Fr3Cd2Cl7 (I4/mmm) was studied in r2SCAN+rVV10 shifted to the HSE06 gap, where its direct optical absorption onset E_onset at 1 μm⁻¹ equals 4.29 eV, its theoretical excess of the optical onset over the energy gap equals 0.47 eV, its direct optical absorption onset E_onset at 10 μm⁻¹ equals 5.86 eV, its direct absorption coefficient at 589 nm equals 0.00 per μm and its ideal solar cell efficiency for a 0.5 μm thick absorber with direct absorption only equals 0.0 %.
Within r2SCAN+U, FeSc(AsO4)2 (I-4m2) is found to have a m_e* of 17.00 m_e.
Within DFT (r2SCAN), Pd2YBaP2 (#164) (remark: metallic, and in good metals electrons carry most of the heat) is found to have an electronic thermal conductivity from the Wiedemann–Franz law at 300 K of 34 W/mK, a bulk-to-shear modulus ratio of 2.25, a longitudinal sound velocity v_L of 4.80 km/s, a transverse sound velocity of 2.54 km/s, an average speed of sound of 2.83 km/s, a Debye temp. of 304 K and a κ_ph,min of 0.71 W/mK.
Within DFT (r2SCAN), VRh3Zn2 (P4/mmm) is found to have an elastic constant C11 of 288 GPa, an elastic constant C12 of 181 GPa, an elastic constant C13 of 168 GPa, an elastic constant C33 of 280 GPa, an elastic constant C44 of 105 GPa and an elastic constant C66 of 119 GPa.
Within DFT (r2SCAN), MoZr5N6 (#12) is found to have a bare Drude plasma energy of 5.57 eV, an unscreened plasma energy (minimum over polarisation directions) of 4.65 eV, a lowest volume plasmon energy E_p of 3.45 eV, a width of the transparency window above the plasmon of 0.00 eV, a LSPR quality factor −ε′/ε″ (λ = 633 nm) of 0.97 and a solar energy absorption of an opaque layer of 30 %.
ZrBaSi3O9 (#188) was studied in DFT (r2SCAN), where its shear modulus equals 51.1 GPa, its modulus of elasticity in tension equals 133 GPa, its Poisson's ratio σ equals 0.30, its volumetric mass density equals 3.78 g/cc, its bulk modulus B equals 109 GPa and its universal anisotropy index (5G_V/G_R + K_V/K_R − 6) equals 0.01. Experiment gives it a density of 3.82 g/cm³ (bazirite, natural mineral).
KPbYBr6 (P-31c) was studied in r2SCAN+rVV10, where its electron effective mass for density of states calculations equals 8.4 m_e, its 300 K effective density of conduction-band states N_C equals 6.1e+20 cm^-3, its energy separation between the two lowest conduction bands equals 0.00 eV, its m_h* equals 6.1 m_e, its hole DOS mass m_dh equals 11 m_e and its effective density of states in the valence band at 300 K equals 8.9e+20 cm^-3.
Within DFT (r2SCAN), the (100) surface of Heusler ScNi2Sn (Fm-3m) (ending in half a plane of Ni over ScSn) is found to have a Δz of surface Ni (positive away from the slab center) of -0.33 Å.